Computed values

- xenotime-type LuPO<sub>4</sub>: r²SCAN nearest neighbours (P–O) 1.54 Å, nearest neighbours (Lu–O) 2.26 Å
- Rh<sub>2</sub>InGe (space group Pmmn, #59): r²SCAN permittivity at 633 nm (ε1) -1.5, permittivity at 633 nm (ε2) 17
- SrPd2Bi (space group Pmmn): GGA-PBEsol density of states within about 0.4 eV of the Fermi level 0.498 states/eV per atom
- MgP<sub>3</sub> (space group R-3m, #166): GGA-PBEsol formation energy -0.2 eV/atom
- Ca3PtGe3 (space group C2/m): r²SCAN interband ε2 (0.5 eV) 20, interband ε2 (0.75 eV) 15, interband ε2 (1 eV) 15, interband ε2 (1.25 eV) 12, interband ε2 (1.5 eV) 11, interband ε2 (2 eV) 12
- TaNi4Cu (space group F-43m), Fe substituting for Ni, 1 in 16: r²SCAN lattice constant a 6.570 Å, mean distance from the doped site to its 6 nearest neighbours 2.300 Å, change in volume per atom 0.782 %
- Sr<sub>4</sub>N<sub>2</sub>Te (space group Cmcm, #63): r2SCAN+rVV10 mean electron effective mass 0.40 m_e
- KAgSe<sub>2</sub> (space group P2<sub>1</sub>/c, #14): r2SCAN+rVV10 computed least direct gap 0.73 eV